Simulation summary

TiPuBa2O6 (space group No. 225)
functional: r²SCAN+U
magnetization: 0.32 T

Hf2Si2N2O5 glass, Ti_Hf center
functional: HSE06 hybrid DFT
remark: this method missed its lab check in oxides; a learned potential made the glass
1σ site-to-site variation in the vertical trap level above EV, charge state change +1 to 0: 0.13 eV
1σ site-to-site variation in the vertical trap level above EV, charge state change 0 to -1: 0.36 eV
1σ site-to-site variation in the vertical trap level above EV, charge state change -1 to 0: 0.25 eV
1σ site-to-site variation in the vertical trap level above EV, charge state change -2 to -1: 0.96 eV

BiMg2AlO6 (space group R3), electrons
functional: HSE06+SOC
maximum S²σ/τ at 300 K: 2.6 ×10¹⁰ W/(m K² s)
maximum S²σ/τ at 600 K: 7.1 ×10¹⁰ W/(m K² s)
maximum S²σ/τ at 900 K: 12 ×10¹⁰ W/(m K² s)

amorphous Sc0.7Be0.3O0.82N0.35 on GaN
functional: dielectric-dependent PBE0
remark: a learned potential made the glass
calculated Eg,ins: 4.368 eV

MgGaSn4 (space group P21/c)
functional: r2SCAN meta-GGA
electron occupation of the 5p subshell per tin atom: 2.5
normalized first moment of the occupied Sn 5p projected density of states about EF: -3.11 eV

Tl2Cs3Br7 (space group No. 139)
functional: r²SCAN+rVV10
imaginary dielectric function ε2 (interband only) at 0.5 eV: 6.8
imaginary dielectric function ε2 (interband only) at 0.75 eV: 0.83
imaginary dielectric function ε2 (interband only) at 1 eV: 0.00
imaginary dielectric function ε2 (interband only) at 1.25 eV: 0.00
imaginary dielectric function ε2 (interband only) at 1.5 eV: 0.00
imaginary dielectric function ε2 (interband only) at 2 eV: 0.75

NbTiSb (space group No. 62)
functional: r2SCAN meta-GGA
imaginary dielectric function ε2 (interband only) at 0.5 eV: 65
imaginary dielectric function ε2 (interband only) at 0.75 eV: 44
imaginary dielectric function ε2 (interband only) at 1 eV: 36
imaginary dielectric function ε2 (interband only) at 1.25 eV: 31
imaginary dielectric function ε2 (interband only) at 1.5 eV: 27
imaginary dielectric function ε2 (interband only) at 2 eV: 22

Re2WNi12 (space group I4/m)
functional: r²SCAN-L
calculated VBM–CBM gap: 0.00 eV

Mg2Rh4Zn2B (space group I4/mmm)
functional: r2SCAN meta-GGA
ΔEf: -0.48 eV atom⁻¹

AgGa5Se4S4 (space group P-42m)
functional: r2SCAN meta-GGA
bulk modulus: 42 GPa

YLa2Rb3Te6 (space group No. 12)
functional: r²SCAN+rVV10
electric field gradient Vzz at La: 2.10 ×10²¹ V/m²
La-site field-gradient asymmetry parameter: 0.03
La quadrupolar coupling magnitude: 10.5 MHz
highest La NQR frequency: 2.24 MHz
electric field gradient Vzz at Y: 0.141 ×10²¹ V/m²
Y-site field-gradient asymmetry parameter: 0.65

In4Pd4Co4Zr3Hf (space group No. 215), lattice parameters set to HfZr3Co4Ni4In4 values
functional: DFT (PBEsol)
density of states within about 0.4 eV of the Fermi energy: 0.721 states/eV per atom
spin polarisation in the vicinity of the Fermi level: -9.35 %
maximum site-projected spin moment: 0.594 μ_B